DFT results

With r2SCAN, we obtain for SrRu2Rh2B4 [P-4] a mass density of 7.84 g/cm³, an energy above the convex hull of competing phases of 39 meV per atom, a cohesion energy of 6.02 eV atom⁻¹ and a D(EF) of 0.20 per eV per atom.
With r²SCAN+rVV10, we obtain for YP(100) deposited on Bi₂MoO₆(110) a smallest cross-interface atomic separation of 2.26 angstrom and a dipole-induced potential shift at the interface of -0.26 eV.
With SevenNet-l3i5 (machine-learned potential), we obtain for the zinc magnesium tungsten oxide Zn₂MgWO₆ [P2₁/c, #14] a Voigt–Reuss–Hill shear modulus of 65.01 GPa, a polycrystalline Young's modulus (Hill) of 168.9 GPa, a frequency of the highest optical mode at Γ in the computed cell of 771.0 1/cm, an isotropic Poisson ratio (VRH) of 0.299, a longitudinal sound speed in the polycrystalline material of 5.838 km s⁻¹ and a polycrystalline shear wave velocity of 3.127 km s⁻¹.
Calculations on CuAu2PS4 [P1] with r2SCAN yield a 24 component of the elastic stiffness tensor in Voigt notation of 10.5 GPa, a 25 component of the elastic stiffness tensor in Voigt notation of -1.3 GPa, a 26 component of the elastic stiffness tensor in Voigt notation of 4.3 GPa, a 34 component of the elastic stiffness tensor in Voigt notation of 4.8 GPa, a 35 component of the elastic stiffness tensor in Voigt notation of 0.4 GPa and a 36 component of the elastic stiffness tensor in Voigt notation of 6.5 GPa.
Calculations on the actinium palladium iodide AcPdI [R-3m, #166] with HSE06 yield a theoretical E_gap of 0.57 eV.
With r²SCAN with HSE06 band edges, we obtain for Sn on S's site in SrSnS3 [Pnma] (site 4c at 0.47 0.25 0.1, in the growth that favours it most) (remark: further charges may be stable) a formation energy (charge -2, Fermi level at VBM) of 5.80 eV.
Calculations on the scandium indium oxide Sc₆In₂O [Fm-3m, #225] with r2SCAN yield an E_f of -1.04 eV atom⁻¹.
With r2SCAN, we obtain for the strontium platinum oxide Sr₃Pt₂O₆ [C2/c, #15] an electron m* at 10° relative to the c axis of 2.7 m₀ and a CB effective mass me* at 10° from the a* direction of 6.7 m₀.
Calculations on SrCaAsBr [R3m] with r²SCAN+rVV10 yield an energy above hull (E_hull) of 12 meV per atom, a cohesion energy of 3.99 eV atom⁻¹ and a mass density of 3.89 g/cm³.
Calculations on Heusler TiCu₂Al with r2SCAN yield a theoretical E_gap of 0.00 eV.
With r²SCAN+U, we obtain for the magnesium iron aluminum oxide Mg₂FeAl₃O₈ [Imm2, #44] an atomic volume of 9.6 Å³/atom.
With r2SCAN, we obtain for NaSr3Be3(BO3)3F4 [R3m] an effective mass of electrons in the (001) plane of 0.57 m₀ and an electron effective mass along [001] of 0.49 m₀.